HgBe3S3Se (R3m), -2% uniaxial strain along [11-20] by r2SCAN meta-GGA => min. optical phonon freq. at Γ (imag. as negative) 35.51 cm-1, average high-frequency dielectric constant 5.977, polarization-averaged long-wavelength refractive index 2.445